crystal & space group & theory & result \\
\hline
HfCo2Sn2 & Pmmn & r²SCAN & electric field gradient V_zz at Hf 15.6 ×10²¹ V/m²; EFG asymmetry (Hf) 0.95; absolute value of the nuclear quadrupole coupling constant of hafnium 1268 MHz; position of the highest-frequency peak in the hafnium NQR spectrum 245 MHz \\
ZrMnNi6 & P4/mmm, tetragonal & r²SCAN & electric field gradient V_zz at Zr -0.05 ×10²¹ V/m²; EFG asymmetry (Zr) 0.00; absolute value of the nuclear quadrupole coupling constant of zirconium 0.213 MHz; position of the highest-frequency peak in the zirconium NQR spectrum 0.064 MHz; electric field gradient V_zz at Mn -0.30 ×10²¹ V/m²; EFG asymmetry (Mn) 0.00 \\
Sc6FeTe2 & P-62m, hexagonal & r²SCAN & electric field gradient V_zz at Fe 1.86 ×10²¹ V/m²; EFG asymmetry (Fe) 0.00; electric field gradient V_zz at Te -7.30 ×10²¹ V/m²; EFG asymmetry (Te) 0.00 \\
Y5AuZn2 & I4/mcm, tetragonal & r²SCAN & electric field gradient V_zz at Zn -5.38 ×10²¹ V/m²; EFG asymmetry (Zn) 0.54; absolute value of the nuclear quadrupole coupling constant of zinc 15.9 MHz; position of the highest-frequency peak in the zinc NQR spectrum 4.53 MHz \\
TaMoPt6 & Pmm2, orthorhombic & r²SCAN & electric field gradient V_zz at Ta 8.73 ×10²¹ V/m²; EFG asymmetry (Ta) 0.05; absolute value of the nuclear quadrupole coupling constant of tantalum 669 MHz; position of the highest-frequency peak in the tantalum NQR spectrum 143 MHz; electric field gradient V_zz at Mo -2.32 ×10²¹ V/m²; EFG asymmetry (Mo) 0.73 \\
Ca2Pd6P & R-3m, rhombohedral & r²SCAN & electric field gradient V_zz at Ca 0.20 ×10²¹ V/m²; EFG asymmetry (Ca) 0.00; absolute value of the nuclear quadrupole coupling constant of calcium 0.199 MHz; position of the highest-frequency peak in the calcium NQR spectrum 0.043 MHz; electric field gradient V_zz at P -1.94 ×10²¹ V/m²; EFG asymmetry (P) 0.00 \\
C4H12N2S2Zn & C2/c & r2SCAN+rVV10 & electric field gradient V_zz at N -5.87 ×10²¹ V/m²; EFG asymmetry (N) 0.49; absolute value of the nuclear quadrupole coupling constant of nitrogen 2.90 MHz; position of the highest-frequency peak in the nitrogen NQR spectrum 2.53 MHz; electric field gradient V_zz at Zn -4.61 ×10²¹ V/m²; EFG asymmetry (Zn) 0.23 \\
C10H10CdCl2N2S2 & Fdd2, orthorhombic & r2SCAN+rVV10 & electric field gradient V_zz at N -2.80 ×10²¹ V/m²; EFG asymmetry (N) 0.95; absolute value of the nuclear quadrupole coupling constant of nitrogen 1.39 MHz; position of the highest-frequency peak in the nitrogen NQR spectrum 1.37 MHz; electric field gradient V_zz at Cd -5.65 ×10²¹ V/m²; EFG asymmetry (Cd) 0.66 \\
ScCuGe & P-62m, hexagonal & r²SCAN & electric field gradient V_zz at Sc 1.73 ×10²¹ V/m²; EFG asymmetry (Sc) 0.78; absolute value of the nuclear quadrupole coupling constant of scandium 9.19 MHz; position of the highest-frequency peak in the scandium NQR spectrum 1.84 MHz; electric field gradient V_zz at Cu -0.46 ×10²¹ V/m²; EFG asymmetry (Cu) 0.24 \\
MgAg4Sb & C2/m, monoclinic & r²SCAN & electric field gradient V_zz at Mg 0.63 ×10²¹ V/m²; EFG asymmetry (Mg) 0.93; absolute value of the nuclear quadrupole coupling constant of magnesium 3.05 MHz; position of the highest-frequency peak in the magnesium NQR spectrum 0.817 MHz; electric field gradient V_zz at Sb -12.8 ×10²¹ V/m²; EFG asymmetry (Sb) 0.32 \\
SrMgSF2 & P4mm, tetragonal & r²SCAN & electric field gradient V_zz at Sr 6.57 ×10²¹ V/m²; EFG asymmetry (Sr) 0.00; absolute value of the nuclear quadrupole coupling constant of strontium 48.5 MHz; position of the highest-frequency peak in the strontium NQR spectrum 8.08 MHz; electric field gradient V_zz at Mg 0.123 ×10²¹ V/m²; EFG asymmetry (Mg) 0.00 \\
CuNb(PO4)2 & P2_1/m, monoclinic & r²SCAN & electric field gradient V_zz at Cu -5.50 ×10²¹ V/m²; EFG asymmetry (Cu) 0.14; absolute value of the nuclear quadrupole coupling constant of copper 29.2 MHz; position of the highest-frequency peak in the copper NQR spectrum 14.7 MHz; electric field gradient V_zz at Nb 12.6 ×10²¹ V/m²; EFG asymmetry (Nb) 0.33 \\
SrLaIn6 & Pmm2 & r²SCAN & electric field gradient V_zz at Sr 1.32 ×10²¹ V/m²; EFG asymmetry (Sr) 0.04; absolute value of the nuclear quadrupole coupling constant of strontium 9.75 MHz; position of the highest-frequency peak in the strontium NQR spectrum 1.62 MHz; electric field gradient V_zz at La -1.74 ×10²¹ V/m²; EFG asymmetry (La) 0.05 \\
LaNi2Cu & R-3m, rhombohedral & r²SCAN & electric field gradient V_zz at La -6.80 ×10²¹ V/m²; EFG asymmetry (La) 0.00; absolute value of the nuclear quadrupole coupling constant of lanthanum 33.9 MHz; position of the highest-frequency peak in the lanthanum NQR spectrum 7.26 MHz; electric field gradient V_zz at Ni 6.92 ×10²¹ V/m²; EFG asymmetry (Ni) 0.00 \\
HfZrZnAl & I-4m2, tetragonal & r²SCAN & electric field gradient V_zz at Hf 10.2 ×10²¹ V/m²; EFG asymmetry (Hf) 0.00; absolute value of the nuclear quadrupole coupling constant of hafnium 832 MHz; position of the highest-frequency peak in the hafnium NQR spectrum 178 MHz; electric field gradient V_zz at Zr 3.80 ×10²¹ V/m²; EFG asymmetry (Zr) 0.00 \\
Ca2Rh2Al & Immm, orthorhombic & r²SCAN & electric field gradient V_zz at Ca -3.20 ×10²¹ V/m²; EFG asymmetry (Ca) 0.30; absolute value of the nuclear quadrupole coupling constant of calcium 3.15 MHz; position of the highest-frequency peak in the calcium NQR spectrum 0.669 MHz; electric field gradient V_zz at Rh -13.2 ×10²¹ V/m²; EFG asymmetry (Rh) 0.15 \\